Simulation summary

We ran Boltzmann equation in r2SCAN+rVV10, with Na's mass set to 7 on NaGaSnP2 in P63mc (temperature: 300, mass of: Na, mass: 7.0) and found that its wave-like tunneling fraction of the lattice thermal conductivity at room temperature from the Boltzmann transport equation in r2SCAN with the mass of one element altered is 1.37 %, its relative weight of four-phonon processes in the scattering of heat-conducting phonons at room temperature after changing the mass of one atomic species (r2SCAN Boltzmann transport) is 7.8 %, its mean free path above which phonons carry half of the heat at room temperature (Boltzmann transport equation, r²SCAN, altered mass for one element) is 31.3 nm, its lattice thermal conductivity along the a axis at room temperature from the Boltzmann transport equation in r2SCAN with the atomic mass of one element changed is 8.82 W m-1 K-1, its b-axis lattice thermal conductivity at room temperature (BTE, r2SCAN) with the atomic mass of one element changed is 8.82 W m-1 K-1 and its κL along c at room temperature (r2SCAN BTE, mass of one atomic species changed) is 1.64 W m-1 K-1.
We ran Boltzmann equation in r2SCAN, with Pt's mass set to 75 on CaPt3O6 in Cmmm (temperature: 300, mass of: Pt, mass: 75.0) and found that its wave-like tunneling fraction of the lattice thermal conductivity at room temperature from the Boltzmann transport equation in r2SCAN with the mass of one element altered is 0.55 %, its relative weight of four-phonon processes in the scattering of heat-conducting phonons at room temperature after changing the mass of one atomic species (r2SCAN Boltzmann transport) is 4.5 %, its mean free path above which phonons carry half of the heat at room temperature (Boltzmann transport equation, r²SCAN, altered mass for one element) is 158.7 nm, its lattice thermal conductivity along the a axis at room temperature from the Boltzmann transport equation in r2SCAN with the atomic mass of one element changed is 42.13 W m-1 K-1, its b-axis lattice thermal conductivity at room temperature (BTE, r2SCAN) with the atomic mass of one element changed is 38.12 W m-1 K-1 and its κL along c at room temperature (r2SCAN BTE, mass of one atomic species changed) is 52.21 W m-1 K-1.